{"compound": "tin iridium sulfide Sn3IrS8", "space_group": "R-3m, #166", "method": "r2SCAN+rVV10", "mean Bader charge (Sn) [e]": 1.63, "mean Bader charge (Ir) [e]": 0.69, "mean Bader charge (S) [e]": -0.70}
{"compound": "beta-MnTe2O5", "method": "r2SCAN+U", "electrons per atom (filled shells, Mn 3d)": 5.1, "band centre from the valence band top (filled shells, Mn 3d) [eV]": -2.37, "electrons per atom (filled shells, Te 5s)": 1.4, "band centre from the valence band top (filled shells, Te 5s) [eV]": -9.19, "electrons per atom (filled shells, Te 5p)": 1.9, "band centre from the valence band top (filled shells, Te 5p) [eV]": -5.39}
{"compound": "CaAsPO6", "space_group": "P-6c2, #188", "method": "DFT-r2SCAN", "shear modulus [GPa]": 76, "Young's modulus [GPa]": 194}
{"compound": "ZnBaBO3F", "space_group": "P-6, #174", "method": "r2SCAN+D3(BJ)-ATM", "lowest optical phonon at the zone centre (negative if imaginary) [cm⁻¹]": 121.5, "mean electronic relative permittivity": 2.907, "long-wavelength refractive index (mean over directions)": 1.705, "birefringence (extraordinary less ordinary index)": -0.044}
{"compound": "tungsten chloride WCl4", "space_group": "C2/m, #12", "method": "revPBE+D3", "formation energy [eV per atom]": -0.93, "measured": "formation enthalpy -443 kJ/mol (298 K)"}
{"compound": "cesium yttrium nickel chloride CsYNiCl6", "space_group": "P312, #149", "method": "DFT-HSE06", "computed least direct gap [eV]": 4.99}
{"compound": "intermetallic Ba2Pt3Ga5", "space_group": "Ibam, #72", "method": "DFT-r2SCAN", "electrons per atom (filled shells, Ga 4p)": 2.3, "band centre from the Fermi level (filled shells, Ga 4p) [eV]": -3.15}
{"compound": "B4C(010)/YNiSb(110)", "method": "r2SCAN+rVV10 with HSE06 band edges", "valence offset (film less substrate) [eV]": -1.23, "conduction offset (film less substrate) [eV]": 2.15}
{"compound": "Ac3GeSe2", "space_group": "Immm", "method": "r2SCAN+rVV10", "states at the Fermi level per eV per atom of its element (Ac 6d)": 0.45, "states at the Fermi level per eV per atom of its element (Ac 5f)": 0.067, "states at the Fermi level per eV per atom of its element (Ge 4s)": 0.002, "states at the Fermi level per eV per atom of its element (Ge 4p)": 0.13, "states at the Fermi level per eV per atom of its element (Se 4p)": 0.040}
{"compound": "Nb3Au", "space_group": "Cmmm", "method": "DFT-r2SCAN", "permittivity at 633 nm (ε1)": -10, "permittivity at 633 nm (ε2)": 25}
{"compound": "lithium gallium chloride LiGaCl3", "space_group": "Pnma, #62", "method": "DFT-r2SCAN", "electron density of states mass [m_e]": 3.4, "effective density of conduction states at 300 K [per cm³]": 1.6e+20, "distance to the next conduction band [eV]": 0.00, "hole mass [m_e]": 3.5, "hole density of states mass [m_e]": 3.8, "effective density of valence states at 300 K [per cm³]": 1.9e+20}
{"compound": "cesium gold selenide CsAu3Se2", "space_group": "P-3m1, #164", "method": "r2SCAN+rVV10", "bulk over shear modulus": 2.37, "longitudinal sound speed [km/s]": 1.89, "transverse sound speed [km/s]": 0.98, "mean sound speed [km/s]": 1.10, "Debye temperature [K]": 106, "minimum lattice thermal conductivity [W/(m K)]": 0.23}
{"compound": "CsYSTe", "space_group": "R3m", "method": "DFT-r2SCAN", "lowest optical phonon at the zone centre (negative if imaginary) [cm⁻¹]": 55.02, "mean electronic relative permittivity": 5.377, "long-wavelength refractive index (mean over directions)": 2.319, "birefringence (extraordinary less ordinary index)": -0.252}
{"compound": "palladium selenide Pd3Se8", "space_group": "R-3, #148", "method": "DFT-r2SCAN", "elastic constant (C11) [GPa]": 78.7, "elastic constant (C12) [GPa]": 58.2, "elastic constant (C13) [GPa]": 47.9, "elastic constant (C33) [GPa]": 90.8, "elastic constant (C44) [GPa]": 19.9, "elastic constant (C14) [GPa]": -9.1}
{"compound": "vanadium iron antimonide VFeSb", "space_group": "P6_3/mmc, #194", "system": "-3% uniaxial strain along [1-100]", "method": "PBEsol+DMFT", "largest lasting moment of a d shell in the paramagnet [μB]": 0.631, "largest instantaneous moment of a d shell [μB]": 2.006, "mass enhancement of the quasiparticles": 1.674}
{"compound": "cobalt vanadium selenide Co2VSe4", "space_group": "Cm, #8", "method": "DFT-r2SCAN", "elastic constant (C11) [GPa]": 119, "elastic constant (C12) [GPa]": 49.2, "elastic constant (C13) [GPa]": 54.1, "elastic constant (C22) [GPa]": 143, "elastic constant (C23) [GPa]": 62.7, "elastic constant (C33) [GPa]": 163}
{"compound": "BaPd2Cu3", "space_group": "P6/mmm", "method": "PET-OMat-S (machine-learned potential)", "lowest optical phonon at the zone centre (negative if imaginary) [cm⁻¹]": 61.68}
{"compound": "intermetallic Ti2Ni4Ga3", "space_group": "C2/m, #12", "method": "DFT-r2SCAN", "states at the Fermi level per eV per atom of its element (Ti 3d)": 0.97, "states at the Fermi level per eV per atom of its element (Ni 3d)": 0.59, "states at the Fermi level per eV per atom of its element (Ga 4s)": 0.019, "states at the Fermi level per eV per atom of its element (Ga 4p)": 0.24}
{"compound": "ZnGeO3 ilmenite", "system": "self-trapped hole", "method": "DFT-r2SCAN", "trapping energy [eV]": 0.40, "level above valence band [eV]": 1.21, "distortion energy [eV]": 0.81, "hopping barrier [eV]": 0.06}
{"compound": "intermetallic TiNbWZn", "space_group": "P4mm, #99", "method": "DFT-r2SCAN", "nearest neighbours (Nb–W) [Å]": 2.74, "nearest neighbours (Ti–Zn) [Å]": 2.74}
{"compound": "intermetallic Ti2IrAl3", "space_group": "P6_3/mmc, #194", "method": "DFT-r2SCAN", "shear modulus [GPa]": 93, "Young's modulus [GPa]": 232}
{"compound": "Ag6Se2S", "space_group": "C2/c, #15", "method": "DFT-r2SCAN", "energy above hull [meV/atom]": 50, "cohesive energy [eV/atom]": 2.88, "density [g/cm³]": 6.45}
{"compound": "calcium magnesium telluride Ca5MgTe6", "space_group": "C2/m, #12", "system": "nitrogen-on-tellurium substitution, site 4i at 0.26 0 0.74, in the growth that favours it most", "method": "r2SCAN+rVV10 with HSE06 band edges", "formation energy with Fermi level in mid gap [eV]": 2.75}
{"compound": "intermetallic CeCd11", "space_group": "Pm-3m, #221", "method": "DFT-r2SCAN", "formation energy [eV per atom]": -0.18}
{"compound": "distorted antiperovskite Ca3AsN", "system": "selenium-on-arsenic substitution, in the growth that favours it most", "method": "r2SCAN with HSE06 band edges", "remark": "further charges may be stable", "formation energy with Fermi level at valence band top (charge +1) [eV]": -0.91, "formation energy with Fermi level at valence band top (charge 0) [eV]": 0.78}
{"compound": "Li5PO", "space_group": "P4/mmm", "method": "DFT-r2SCAN", "formation energy [eV per atom]": -1.13}
{"compound": "HfGeSe", "space_group": "P4/nmm", "system": "(100) surface, 11.1 Å film", "method": "DFT-r2SCAN", "remark": "doubtful: the gap is so narrow that the bands may be crossed or inverted", "computed band gap [eV]": 0.08}
{"compound": "gallium hafnium telluride GaHfTe", "space_group": "P4/nmm, #129", "method": "DFT-r2SCAN", "wavelength (dip in reflectance) [nm]": 600, "reflectance (dip in reflectance) [%]": 33}
{"compound": "Li2PdSe2", "space_group": "Cmc21", "method": "DFT-HSE06", "computed band gap [eV]": 1.35}
{"compound": "calcium nickel zinc silicide CaNiZnSi2", "space_group": "I-4m2, #119", "system": "(001) surface plane, outermost layer half a layer of Ca, subsurface Si", "method": "DFT-r2SCAN", "work function [eV]": 2.88}
{"compound": "rubidium iron chromium sulfide RbFeCrS3", "space_group": "P2_1/m, #11", "method": "DFT-r2SCAN", "mean Bader charge (Rb) [e]": 0.83, "mean Bader charge (Fe) [e]": 0.90, "mean Bader charge (Cr) [e]": 1.39, "mean Bader charge (S) [e]": -1.04}
{"compound": "Sr2Cu(PO4)2", "space_group": "C2/m", "system": "(001) surface, ending in O over O and Sr", "method": "DFT-r2SCAN", "tensile surface stress averaged over directions [N/m]": 0.9}